Computed values

| formula | space group | case | functional | remark | result | expt. |
|---|---|---|---|---|---|---|
| Y2C3 | I-43d | -3% uniaxial strain along [110] | PET-OMat-S (machine-learned potential) | - | energy relative to the unstrained cell 3.841 meV/atom; uniaxial stress, positive in tension -4.186 GPa | - |
| Ca2Ni4SnAs3 | #115 | - | DFT-r2SCAN | - | absorption of a small sphere in water (400 to 700 nm) 24 μm²/μm³; absorption of a small sphere in water (700 to 1350 nm) 7.7 μm²/μm³ | - |
| Cs3Tb2Br9 | #167 | - | r2SCAN+rVV10 | - | bulk modulus 16 GPa | - |
| C28H26N4NiO10 | #2 | - | r2SCAN+rVV10 | - | electron density of states mass 8.4 m_e; effective density of conduction states at 300 K 6.1e+20 per cm³; distance to the next conduction band of its spin 0.02 eV; distance to the conduction bottom of the other spin 0.01 eV; hole density of states mass 12 m_e; effective density of valence states at 300 K 1.1e+21 per cm³ | - |
| mercury tungstate | #88 | - | DFT-HSE06 | - | energy of formation -1.47 eV/atom | HgWO4 (C2/c): formation enthalpy -937 kJ/mol (298 K) |
| OsAl2 | I4/mmm | at 300 K | DFT-r2SCAN | - | lattice thermal conductivity 23 W/(m K); isotopically pure lattice thermal conductivity 24 W/(m K); lattice thermal conductivity in 100 nm grains 13 W/(m K); lattice thermal diffusivity 9.0 mm²/s; isochoric heat capacity 2.57 MJ/(m³ K); heat capacity weighted anharmonic linewidth percent of frequency 0.79 | - |
| chromium(III) sulfide | #2 | - | DFT-r2SCAN | - | electron mass (at 17° from [110]) 1.2 m_e; electron mass (at 16° from the normal to the ab plane) 1.9 m_e; electron mass (at 11° from [1−10]) 5.1 m_e | - |
| CH2N4 | P1 | at 6 GPa | HSE06+D3(BJ) | without LO-TO splitting | top optical phonon 3393 cm-1 | - |
| Ba2PrRuO6 | C2/m | - | r2SCAN+rVV10 | 4f moments left out | net moment 0.00 μB/atom | - |
| WPd6Au | #123 | - | DFT-r2SCAN | - | shear modulus 78.0 GPa; Young's modulus 207 GPa; Poisson ratio 0.33; density 13.9 g/cm³; hydrostatic bulk modulus 200 GPa; universal anisotropy index 0.33 | - |
| BaGd2PtO5 | #127 | - | r2SCAN shifted to the HSE06 gap | - | onset of direct absorption at 1 per μm 4.05 eV; theoretical onset above band gap 0.09 eV; onset of direct absorption at 10 per μm 4.37 eV; direct absorption at 589 nm 0.00 per μm; efficiency of an ideal solar cell 0.5 μm thick by direct absorption 0.0 % | - |
| MgZrAs2 | #166 | - | DFT-r2SCAN | - | permittivity at 633 nm (ε1) -1.4; permittivity at 633 nm (ε2) 11 | - |
| Hg2As3Br | #15 | free carriers (electrons) | HSE06+SOC | - | highest power factor over relaxation time (with a coefficient of at least 100 microvolt per K, 300 K) 7.0 ×10¹⁰ W/(m K² s) | - |
| Tl2Cu2Hf3Se8 | #12 | (100) surface plane, terminated by Se over Tl, from the bulk band edges | DFT-HSE06 | - | surface electron affinity 4.45 eV | - |
| InMnOSe | #129 | - | BEEF-vdW | - | net moment 0.96 μB/atom | - |
| Sc2ZnAl2 | #12 | - | DFT-r2SCAN | - | bulk modulus 80 GPa | - |